When the (110) surface of Ag2In2Te3S in C2 (ending in Ag over Te, from the bulk band edges) is calculated with HSE, the surface electron affinity χ is 4.52 eV.

We ran HSE on the (100) surface of K2BeF4 in Pnma (ending in K (out of KF) over F (out of KF), K, 3 F, Be, Be, 3 F, K, KF, KF and K, from the bulk band edges) and found that its surface electron affinity χ is -1.23 eV.

We ran HSE on the (110) face of Sc3MoO7 in C2221, #20 (O termination above 2 O and 2 Sc, from the bulk band edges) and found that its surface electron affinity χ is 4.49 eV.

When the (110) surface of Sr4BiAsO in I4mm (ending in half a plane of Sr over Sr2BiAsO, from the bulk band edges) is calculated with HSE, the surface electron affinity χ is 0.86 eV.

When the (001) face of Mg7NiO8 in P4/mmm, #123 (MgNiO2 termination above Mg2O2, from the bulk band edges) is calculated with r2SCAN+U, the surface electron affinity χ is 1.32 eV.

When the (10-11) face of ilmenite-type calcium stannate (18.2 Å thick layer) is calculated with HSE, the surface electron affinity χ is 2.24 eV.

When the (105) face of Ba3Mo2O7 in I4/mmm, #139 (O termination above a half-occupied layer of O, O and Ba, from the bulk band edges) is calculated with r2SCAN+U, the surface electron affinity χ is 3.18 eV.

When the (100) face of shimazakiite-4O (calcium pyroborate) (CaO (out of Ca2BO4) termination above CaBO3 (out of Ca2BO4) and B, from the bulk band edges) is calculated with r²SCAN, the surface electron affinity χ is 0.06 eV.

We ran r²SCAN on the (11-20) face of ordered Mg0.25Cd0.75S0.25Te0.75 in P3m1, #156 (8.9 Å thick layer) and found that its surface electron affinity χ is 3.49 eV.

When the (100) face of trirutile nickel tantalate (4.7 Å thick layer) is calculated with HSE12s, the surface electron affinity χ is 4.53 eV.

We ran r²SCAN on the (110) face of NdP5 in P21/m, #11 (P termination above P and P, from the bulk band edges) (remark: 4f levels left out) and found that its surface electron affinity χ is 5.00 eV.

We ran r²SCAN on the (110) face of Ge7Si25 in P1, #1 (GeSi7 termination above 8 Si, from the bulk band edges) and found that its surface electron affinity χ is 4.20 eV.

When the (11-1) face of K3SmAs2S8 in C2/c, #15 (a half-occupied layer of K termination above a half-occupied layer of K, a half-occupied layer of K and 3 S, from the bulk band edges) is calculated with r2SCAN+rVV10 (remark: 4f levels left out), the surface electron affinity χ is 2.52 eV.

We ran HSE on the (20-1) face of K2PaF7 (potassium heptafluoroprotactinate(V)) in C2/c, #15 (a half-occupied layer of F termination above F, from the bulk band edges) and found that its surface electron affinity χ is 3.44 eV.

When the (110) surface of Cu2ZnSiTe2Se2 in C2 (ending in half a plane of Zn over Te, from the bulk band edges) is calculated with HSE, the surface electron affinity χ is 3.53 eV.

When the (130) surface of Sr2MnZrS5 in Cmc21 (ending in 2 S over S, from the bulk band edges) is calculated with r²SCAN, the surface electron affinity χ is 4.49 eV.